According to PET-MAD-S 1.6 (machine-learned potential), Fr₃CuAg₂P₂ (C2/m, #12) has a unit cell volume (Z = 2) of 518.2 Å³.

According to r2SCAN+SOC, fluorite-type AuIn₂ has a unit cell volume (Z = 4) of 281.2 Å³ and a volume per atom of 23.43 Å³.

At the SevenNet-l3i5 (machine-learned potential) level, CuNiGaAl (P4mm, #99) (remark: doubtful: it relaxed to a cell whose proportions differ from the given one's by over 8%) shows a unit cell volume of 51.96 Å³ and a number of formula units Z of 1.

At the r²SCAN level, ordered GaP₀.₅Sb₀.₅ (Cm, #8) shows a unit cell volume (24 atoms) of 581.7 Å³.

According to r²SCAN, spinel nickel germanate has a unit cell volume of 556.1 Å³ and a number of formula units Z of 8.

At the GGA-PBEsol level, FePt₅Ni₆ (Immm, #71) shows a unit cell volume (Z = 2) of 301.5 Å³ and a volume per atom of 12.56 Å³.

At the PET-MAD-S 1.6 (machine-learned potential) level, cubic barium plumbate (Pm3̄m, #221) shows a unit cell volume (Z = 1) of 79.32 Å³.

According to r²SCAN, YMgAg6 (C2/m) has a unit cell volume of 300.6 Å³ and a number of atoms in the cell of 16.

At the r²SCAN level, Ba₃CuO₅ (I4/mcm, #140) shows a unit cell volume (Z = 4) of 616.3 Å³.

At the BLYP level, fluorite cadmium(II) fluoride shows a unit cell volume of 169.3 Å³ and a number of atoms in the cell of 12.

According to r²SCAN, Nb3Ni2AgAl15 (Cm) has a unit cell volume of 665.4 Å³ and a number of formula units Z of 2.

According to r²SCAN, strontium tetraborate (Pmn2₁, #31) has a unit cell volume of 201.1 Å³, a number of atoms in the cell of 24 and a volume per atom of 8.380 Å³.

According to r2SCAN+rVV10, KAg₂PS₄ (I4̄2m, #121) has a unit cell volume (16 atoms) of 353.4 Å³.

At the PET-OMAD-S (machine-learned potential) level, rock salt gallium(II) telluride (Fm3̄m, #225) shows a unit cell volume of 194.8 Å³ and a number of atoms in the cell of 8.

At the GGA-PBEsol level, β′-AgZn (Pm3̄m, #221) shows a unit cell volume (2 atoms) of 30.30 Å³.

At the rev-vdW-DF2 level, rock salt scandium mononitride (Fm3̄m, #225) shows a unit cell volume (Z = 4) of 90.66 Å³.

According to r²SCAN, MgSe₂ (Pnnm, #58) has a unit cell volume of 138.7 Å³ and a number of formula units Z of 2.

At the r2SCAN-L level, V₆IrGe (Pm3̄, #200) shows a unit cell volume (8 atoms) of 108.0 Å³.

At the GGA-PBEsol level, double perovskite Na₂LiAlH₆ shows a unit cell volume (Z = 4) of 386.7 Å³.

According to r²SCAN, AgAu3Sn (Cm) has a unit cell volume (10 atoms) of 185.9 Å³.

At the r²SCAN level, TiRhSn (P63/mmc) shows a unit cell volume of 100.7 Å³ and a number of atoms in the cell of 6.

According to r2SCAN+D3(BJ), Ga2In2Se3Te3 (P2/m) has a unit cell volume of 268.9 Å³ and a number of formula units Z of 1.

At the PET-MAD-S 1.6 (machine-learned potential) level, MgSn5Se6 (Cmm2) shows a unit cell volume (24 atoms) of 673.4 Å³ and a volume per atom of 28.06 Å³.

According to MACE-MPA-0 (machine-learned potential), LaLuCu₂O₂Se₂ (P4mm, #99) has a unit cell volume (Z = 1) of 140.0 Å³.

According to r²SCAN, Mg₂ZnO₃ (P3̄m1, #164) has a unit cell volume (Z = 1) of 56.64 Å³.

According to r2SCAN+rVV10, LiBa₂(HF₂)F₄ (Amm2, #38) has a unit cell volume of 251.2 Å³ and a number of atoms in the cell of 20.

At the r²SCAN level, CaV₂O₄S (P1̄, #2) shows a unit cell volume (16 atoms) of 217.9 Å³ and a volume per atom of 13.62 Å³.

According to r²SCAN, Cu₄In₂Al₂S₆TeSe (P1, #1) has a unit cell volume (16 atoms) of 338.1 Å³.

At the r²SCAN level, rubidium hexafluorotantalate (R3̄, #148) shows a unit cell volume (hexagonal axes) of 390.5 Å³ and a number of atoms in the cell of 24.

At the r²SCAN level, YCuSn (P6₃mc, #186) shows a unit cell volume (Z = 2) of 129.1 Å³.

At the r2SCAN+rVV10 level, CuF (F-43m) shows a unit cell volume (8 atoms) of 107.4 Å³ and a volume per atom of 13.43 Å³.

At the GGA-PBEsol level, Ga₂Al₅N₄Bi₃ (R3m, #160) shows a unit cell volume (hexagonal axes) of 724.5 Å³ and a number of atoms in the cell of 42.